First-principles data

When Y5GeSe5 (space group #12) is calculated with r2SCAN+rVV10, the width of the hyperbolic region is 0.00 eV and the average interband ε₂ between 800 and 2500 nm is 2.0. We ran DFT-r2SCAN on Sr4Ir3C5 (space group #12) and found that its width of the hyperbolic region is 0.72 eV and its average interband ε₂ between 800 and 2500 nm is 9.1. We ran DFT-r2SCAN on ScZr2Al (space group #139) and found that its width of the hyperbolic region is 0.00 eV and its average interband ε₂ between 800 and 2500 nm is 37. When Fe5Ni2Ir (space group #139) is calculated with DFT-r2SCAN, the width of the hyperbolic region is 0.00 eV and the average interband ε₂ between 800 and 2500 nm is 40. We ran DFT-r2SCAN on Mg2InN (space group #166) and found that its width of the hyperbolic region is 1.86 eV and its average interband ε₂ between 800 and 2500 nm is 34. We ran DFT-r2SCAN on Y3Pt2Zn4 (space group C2/m) and found that its width of the hyperbolic region is 0.00 eV and its average interband ε₂ between 800 and 2500 nm is 42. We ran DFT-r2SCAN on Os2Al3 (space group #139) and found that its width of the hyperbolic region is 0.68 eV and its average interband ε₂ between 800 and 2500 nm is 6.0. When Pt12AuIn3 (space group #123) is calculated with DFT-r2SCAN, the width of the hyperbolic region is 0.00 eV and the average interband ε₂ between 800 and 2500 nm is 52.